Simulation summary

fluorpyromorphite (Pb$_{5}$(PO$_{4}$)$_{3}$F) was studied in hybrid DFT (HSE06), where its calculated band gap equals 5.05 eV.

Within DFT (r2SCAN), Al$_{5}$Cu$_{2}$Ce [Immm] is found to have a nearest neighbours (Cu–Al) of 2.37 Å and a nearest neighbours (Ce–Cu) of 3.19 Å.

Pd4Pt3Zn2 [C2/m] was studied in DFT (r2SCAN), where its states at the Fermi level per eV per atom of its element (Pd 4d) equals 0.86, its states at the Fermi level per eV per atom of its element (Pt 5d) equals 1.10 and its states at the Fermi level per eV per atom of its element (Zn 3d) equals 0.012.

triclinic Mn$_{3}$Fe$_{2}$Sn(PO$_{4}$)$_{6}$ [P1, #1] was studied in hybrid DFT (HSE06), where its sizes of the largest moments within atomic spheres (Fe) equals 3.50 μB and its sizes of the largest moments within atomic spheres (Mn) equals 3.29 μB.

Within DFT (r2SCAN), cubic K$_{2}$ZrTeO$_{6}$ [Fm-3m, #225] is found to have a volume of 13.0 Å³/atom.

Within r2SCAN+rVV10 with dielectric-dependent hybrid r2SCAN band edges, P-4m2 AlInAs2(100) [zincblende (110)] on F-43m CdS(110) (remark: not checked against measurements) is found to have a valence offset (film less substrate) of 1.60 eV and a conduction offset (film less substrate) of 0.59 eV.

ZrOHI [R-3m] (on the lattice of ThOHI) was studied in r2SCAN+D3(BJ), where its mean distance to the nearest neighbour equals 2.307 Å and its mean distance from the Zr site to its 7 nearest neighbours equals 2.308 Å.

Within DFT (r2SCAN), monoclinic Li$_{2}$V$_{6}$O$_{13}$ [C2/m, #12] is found to have a largest atomic moment of 1.10 μB, a magnetisation of 0.30 T, a size of the spin polarisation at Fermi level of 100 % and a lead of parallel spins over the best other order of 5 meV per magnetic atom.

Within hybrid DFT (HSE06), a vacancy of O next to interstitial H in Cu2O [Pn-3m] (remark: the atom fills the vacancy) is found to have a transition level above valence band (+1/-1) of 1.31 eV and a transition level below conduction band (+1/-1) of 0.72 eV.

P-type carriers in tetragonal AgMg$_{2}$AlSe$_{4}$ [I-42m, #121] was studied in r2SCAN + spin-orbit coupling, where its Seebeck coefficient at 900 K (doping 1e+18 per cm³) equals 824 μV/K, its Seebeck coefficient at 900 K (doping 1e+19 per cm³) equals 625 μV/K, its Seebeck coefficient at 900 K (doping 1e+20 per cm³) equals 427 μV/K and its Seebeck coefficient at 900 K (doping 1e+21 per cm³) equals 228 μV/K.

orthorhombic boron monoselenide [Fmm2, #42] was studied in r2SCAN+rVV10, where its volume equals 16.5 Å³/atom.

orthorhombic ErAuAl(1 0 0) [Pnma, #62] (outermost layer Er, subsurface Al) was studied in DFT (r2SCAN), where its surface energy equals 1.48 J/m2.